Computed values

DFT (r2SCAN) run on Ca₂Os₂U [P4/mbm] finished: cell volume per atom = 22.7 Å³/atom
hybrid DFT (HSE06) run on HSbSrZn [P3m1] finished: calculated minimum direct band gap = 2.20 eV, crystallographic density D_x = 5.32 g/cm³, energy relative to competing phases = -93 meV/atom
DFT (r2SCAN) run on Au₂ScSi₂Y [P6̄m2] finished: crystallographic density D_x = 8.55 g/cm³, cohesive energy of the solid = 4.92 eV/atom, electronic density of states at the Fermi level N(E_F) = 0.194 per eV per atom
DD-r²SCANH with spin-orbit coupling run on CuC4N3 [Fdd2] finished: DD-r2SCANH minimum direct gap minus fundamental gap = 0.45 eV
DFT (PBEsol) run on ordered ZnSe₀.₂₅S₀.₇₅ [P4̄3m] finished: shear modulus (VRH average) = 33.25 GPa, Young's modulus (Voigt–Reuss–Hill average) = 86.96 GPa, highest phonon frequency at q = 0 for the cell used in the calculation = 310.1 1/cm, E_mix (ref. ZnSe and ZnS, both F4̄3m) = 7.680 meV/atom, Voigt-Reuss-Hill Poisson ratio ν_VRH = 0.307, longitudinal wave speed c_L in a polycrystal = 5.137 km/s
DFT (r2SCAN) run on WC-type MoN [P6̄m2] finished: resistivity–mean free path product in the basal plane = 6.151 10⁻¹⁶ Ω m², (ρλ)_c = 4.610 10⁻¹⁶ Ω m²
GW (G0W0 from PBE) run on rock-salt SrSe [Fm-3m], -0.8% uniaxial strain along [110] finished: calculated bandgap energy = 3.43 eV [lab value: unstrained SrSe (NaCl type, Fm-3m): band gap 3.81 eV (single crystal, 2 K, indirect, X conduction band to Γ valence band)]
DFT (PBEsol) run on Ca₂O₃Pd [Immm] finished: shear modulus (VRH average) = 65.46 GPa, Young's modulus (Voigt–Reuss–Hill average) = 167.0 GPa, Voigt-Reuss-Hill Poisson ratio ν_VRH = 0.275, longitudinal wave speed c_L in a polycrystal = 6.486 km/s, polycrystalline shear wave velocity = 3.611 km/s, elastic Debye temperature θ_D = 510.0 K
PET-OMAD-S (machine-learned potential) run on NbRuSi [F-43m] (remark: without LO-TO splitting) finished: highest phonon wavenumber at q = 0 (without LO–TO splitting) = 256 1/cm
hybrid DFT (HSE06) run on LiAuI4 [P21/c] finished: calculated bandgap energy = 1.18 eV
Tersoff (force field) run on zinc-blende Si₀.₅Ge₀.₅ [F4̄3m], -1.5% biaxial strain in the (001) plane, other dimensions held finished: strain-induced change in total energy = 6.200 meV/atom, direction-averaged in-plane stress σ_ip (positive for tension) = -3.213 GPa
DD-r²SCANH with spin-orbit coupling run on Cl₄Cs₂In [C2/m] finished: calculated bandgap energy = 3.09 eV
DFT (r2SCAN) run on δ-AuSn [P6₃/mmc] finished: electron-phonon resistivity at 300 K = 11.9 μΩ·cm [lab value: resistivity 8 μΩ cm (298 K)]
PET-OMat-S (machine-learned potential) run on CHfSiZr [P4/mmm] (remark: without LO-TO splitting) finished: highest phonon wavenumber at q = 0 (without LO–TO splitting) = 446 1/cm
DFT (PBEsol) run on Al₂As₂InSb [I4̄m2] (remark: without LO-TO splitting) finished: highest phonon wavenumber at q = 0 (without LO–TO splitting) = 351 1/cm
hybrid DFT (HSE06) run on YZr2TaO8 [P2/c] finished: E_f = -3.44 eV/atom
DFT (r2SCAN) run on AlNaO₈Si₃ [P2] finished: E_f = -2.96 eV/atom [lab value: Na2Al2Si6O16 (phase not stated): formation enthalpy -7841.2 kJ/mol, or -3.1257 eV/atom (298 K)]
DFT (r2SCAN) run on CdTi₂ [I4/mmm], +1.6% biaxial strain in the (001) plane, other dimensions held finished: lowest optical-branch frequency at the BZ center (negative for an imaginary mode) = 99.57 1/cm
DFT (r2SCAN) run on glaserite-type K₃O₈ScV₂ finished: static dielectric constant ε_0 = 12.4
DFT (PBEsol) run on BaBiPd [P2₁3] finished: E_f = -0.69 eV/atom
DFT (PBEsol) run on GeLaLiSe₄ [P2₁] finished: crystallographic density D_x = 4.65 g/cm³
DFT (r2SCAN) run on CaCd₃Ge₄P₈ [P4̄] finished: crystallographic density D_x = 4.10 g/cm³, energy relative to competing phases = 68 meV/atom, cohesive energy of the solid = 3.23 eV/atom
DFT (r2SCAN) run on ordered Ga₀.₅Al₀.₅VO₄ [P2] finished: cell volume per atom = 9.4 Å³/atom
r²SCAN+U run on FeO₆Pb₂Re [P4/mmm] finished: cell volume per atom = 12.5 Å³/atom
DFT (PBE) run on MnTiV₂ [F4̄3m] finished: crystallographic density D_x = 6.36 g/cm³, energy relative to competing phases = 76 meV/atom, cohesive energy of the solid = 5.05 eV/atom, electronic density of states at the Fermi level N(E_F) = 1.26 per eV per atom
DFT (r2SCAN) run on Ga₂O₇Y₂Zn [P6₃mc] finished: E_f = -2.74 eV/atom
DFT (r2SCAN) run on Au₈Pt₉Sr₂ [R3̄m] finished: crystallographic density D_x = 16.45 g/cm³, cohesive energy of the solid = 4.66 eV/atom, electronic density of states at the Fermi level N(E_F) = 0.523 per eV per atom
r²SCAN+D4 run on AlBr₆CuHg [P1] finished: cell volume per atom = 30.2 Å³/atom
DFT (PBEsol) run on K3BaMgSi [P4/nmm] finished: crystallographic density D_x = 1.74 g/cm³, electronic density of states at the Fermi level N(E_F) = 0.55 per eV per atom
PBEsol+DMFT at 600 K run on SrLaNiO4 [I4mm] finished: percentage of magnetic-ion-derived states at the poorer edge of the DMFT gap E_g, reported as 0 if E_g is zero or set by a wide band = 0.0 %
rev-vdW-DF2 run on Bi₃Ge₂SbTe₈ [Pm], freestanding sheet, 1 layer (remark: doubtful) finished: energy of cleavage = 0.33 J/m2
PET-OMat-S (machine-learned potential) run on ordered Ga₀.₂₅Al₀.₇₅Sb₀.₅As₀.₅ [P4̄m2] finished: E_f = -0.28 eV/atom